DFT results

Formula & Space group & System & Method & Remark & Result \\
\hline
CoSe2Te & C2/m & - & r2SCAN meta-GGA & - & states at the Fermi level per eV per atom of its element (Co 3d) 0.30; states at the Fermi level per eV per atom of its element (Te 5s) 0.023; states at the Fermi level per eV per atom of its element (Te 5p) 0.97; states at the Fermi level per eV per atom of its element (Se 4p) 0.098 \\
CuEu2Ge4O12 & P-1 & - & r2SCAN+U & - & magnetisation 0.59 T \\
Sr3Mg2Cu2Sb4 & P-3m1 & holes & HSE06+SOC & - & Seebeck coefficient at 600 K (doping 1e+18 per cm³) 392 μV/K; Seebeck coefficient at 600 K (doping 1e+19 per cm³) 208 μV/K; Seebeck coefficient at 600 K (doping 1e+20 per cm³) 74 μV/K \\
Ru5TaZr4 & P4/mmm & - & r2SCAN meta-GGA & - & mean Bader basin volume (Zr) 13.0 Å³; mean Bader basin volume (Ta) 13.9 Å³; mean Bader basin volume (Ru) 20.8 Å³ \\
SbSc2Te & R-3m & - & r2SCAN meta-GGA & - & volume 26 Å³/atom \\
InMnV & I4mm & - & HSE06 hybrid DFT & without LO-TO splitting & top optical phonon 383 cm-1 \\
α-aluminium oxide & - & Cu interstitial paired with Mg replacing Al & HSE06 hybrid DFT & the host may rearrange around Mg_Al–Cu_i(-2); Mg_Al–Cu_i can rearrange into a lower defect & metastable transition level above valence band (-1/-2) 7.21 eV; metastable transition level below conduction band (-1/-2) 0.89 eV \\
laffittite (AgAsHgS3) & - & - & r2SCAN meta-GGA & - & field gradient Vzz (Ag) 11.9 ×10²¹ V/m²; field gradient's asymmetry (Ag) 0.77; field gradient Vzz (As) -17.2 ×10²¹ V/m²; field gradient's asymmetry (As) 0.22; quadrupole coupling size (As) 129 MHz; highest NQR line (As) 65.1 MHz \\
SrAgGa2Sn & Imm2 & - & r2SCAN meta-GGA & - & resistivity times mean free path along worst axis 32.4 ×10⁻¹⁶ Ω m² \\
cubic Ag2O & Pn-3m & Li on Ag's site, in equilibrium with the phases into which the crystal would decompose & r2SCAN with HSE06 band edges & - & formation energy with Fermi level at valence band top (charge 0) 0.47 eV \\
Cl4Cs2InTl & P2/m & - & r2SCAN+rVV10 shifted to the HSE06 gap & - & refractive index at 589 nm (perpendicular to the bc plane) 1.87; refractive index at 589 nm (along c) 1.88; refractive index at 589 nm (along b) 1.88 \\
PdPtSr6 & Amm2 & - & r2SCAN+rVV10 & - & states at Fermi level with spin-orbit coupling 0.44 per eV per atom \\
ordered ZnSe0.5S0.5 & P-4m2 & - & r2SCAN meta-GGA & - & powder d 12.7 pm/V; largest d with pump and harmonic polarised alike 17.4 pm/V; Miller ratio 0.109 pm/V \\
bixbyite indium sesquioxide & - & Mg replacing In paired with C replacing O & r2SCAN meta-GGA & C_O–Mg_In(+5) may not be converged; C_O(+6) may not be converged & binding energy (positive if they attract) (C_O(+6) + Mg_In(-1) → C_O–Mg_In(+5)) 3.52 eV \\
amorphous AlN & - & interstitial Cl, mean over sites, Fermi level at the valence band's top, against Cl2 molecules & HSE06 hybrid DFT & this method failed its lab check in oxides; a learned potential made the glass & formation energy (charge +1) 0.82 eV; formation energy (charge 0) 1.95 eV; formation energy (charge -1) 3.12 eV \\
LuMg(111) (Pm-3m) on top of GeO2(101) (P42/mnm) & - & - & r2SCAN+rVV10 & - & shortest distance across 1.96 Å \\
Au3In2Ga & Cmcm & - & r2SCAN meta-GGA & - & width of hyperbolic range 0.00 eV; mean interband ε2 from 800 to 2500 nm 42 \\
cubic K2TeCl6 & Fm-3m & (211) surface, ending in KCl (out of K2TeCl2) over half a plane of Cl and K2TeCl2, from the bulk band edges & HSE06 hybrid DFT & - & surface ionization energy 6.6 eV \\
AuCaGa2Zn & Imm2 & - & r2SCAN meta-GGA & - & interband ε2 (0.5 eV) 35; interband ε2 (0.75 eV) 21; interband ε2 (1 eV) 19; interband ε2 (1.25 eV) 18; interband ε2 (1.5 eV) 17; interband ε2 (2 eV) 25 \\
ordered Cd0.4Mg0.6S0.6Se0.4 & Imm2 & (010) biaxial strain, ε = -1.6% & optB88-vdW & - & mean electron mass 0.19 m_e \\
MgRhSm4 & F-43m & - & r2SCAN meta-GGA & - & field gradient Vzz (Mg) 0.05 ×10²¹ V/m²; field gradient's asymmetry (Mg) 0.00; quadrupole coupling size (Mg) 0.254 MHz; highest NQR line (Mg) 0.076 MHz; field gradient Vzz (Rh) 11.0 ×10²¹ V/m²; field gradient's asymmetry (Rh) 0.00 \\
C6H14Cl2FeNO5 & P-1 & - & r2SCAN+rVV10 & - & Curie Weiss temperature -95 K \\
GeO4Ti & I-4m2 & temperature: 600 K & r2SCAN meta-GGA & - & frequency below which heat is carried (50%) 104 cm-1; frequency below which heat is carried (90%) 322 cm-1 \\
AgBr6KPu & P-31c & - & r2SCAN+rVV10 & - & energy above hull 32 meV/atom; cohesive energy 3.27 eV/atom; density 4.67 g/cm³; formation energy with spin-orbit coupling -1.421 eV/atom \\
zincblende zinc(II) oxide & - & Mn replacing Zn, substitution level 1/27 & r2SCAN meta-GGA & - & lattice constant a 4.559 Å; mean distance from the doped site to its 4 nearest neighbours 2.029 Å; change in volume per atom 0.416 % \\
NaO8P3 & C2/m & - & r2SCAN meta-GGA & - & hole mass (at 14° from [101]) 10 m_e; hole mass (across that direction) 1.2 m_e \\
Ag2BaY & P4/mmm & - & r2SCAN meta-GGA & - & colour CIELAB (L*) 67; colour CIELAB (a*) -6; colour CIELAB (b*) -9; colour CIELAB (C*) 11 \\
delafossite CuTaN2 & R-3m & - & r2SCAN+SOC & The undoped crystal's own electrons and holes change the coefficient by 10 μV/K or more up to 10¹⁸ per cm³ at 600 K and up to 10¹⁹ at 900 K, and the second set's often at heavier doping and lower temperature too. Those values hang on the gap, and on giving electrons and holes the same relaxation time. r2SCAN usually makes a gap too narrow. HSE06 gives these bands a gap of 1.45 eV & undoped Seebeck coefficient (600 K) -63 μV/K; undoped Seebeck coefficient (900 K) -97 μV/K \\
Ac2Te6Tl3Y & C2/m & - & r2SCAN+rVV10 & - & mean Bader charge (Tl) 0.49 e; mean Bader charge (Y) 1.87 e; mean Bader charge (Ac) 1.89 e; mean Bader charge (Te) -1.19 e \\
NbV2Ir & Ama2 & - & r2SCAN meta-GGA & - & mean Bader basin volume (Nb) 14.1 Å³; mean Bader basin volume (V) 10.8 Å³; mean Bader basin volume (Ir) 23.1 Å³ \\
GePdSe3 & C2/m & temperature: 600 K & r2SCAN+rVV10 & - & median free path (heat carriers) 16 nm; median speed (heat carriers) 2.0 km/s; median lifetime (heat carriers) 6.8 ps \\
8H-silicon carbide & - & Co replacing Si, on the 2b lattice site, (x, y, z) = (1/3, 2/3, 0.12) & r2SCAN with HSE06 band edges & - & unpaired electrons (charge +1) 0.00; unpaired electrons (charge 0) 1; unpaired electrons (charge -1) 2; unpaired electrons (charge -2) 3 \\